Computed values

strontium lutetium oxide [#62] was studied in r2SCAN, where its bulk modulus equals 136 GPa.
Within SevenNet-l3i5 (machine-learned potential), MgCd₄ZnO₆ [#6] is found to have a bulk modulus of 80 GPa.